DFT results

NiLiSb (F-43m, no. 216); r2SCAN meta-GGA; unit cell volume (12 atoms) 202.2 Å³; volume per atom 16.85 Å³
CaFeC2O6 (P-1, no. 2); r2SCAN+U; unit cell volume (10 atoms) 109.6 Å³; volume per atom 10.96 Å³
InCu3 (P63/mmc, no. 194); r2SCAN meta-GGA; unit cell volume 111.2 Å³; number of formula units Z 2; volume per atom 13.90 Å³
alpha-Ta2C (P-3m1); SevenNet-0 (machine-learned potential); unit cell volume 42.08 Å³; number of formula units Z 1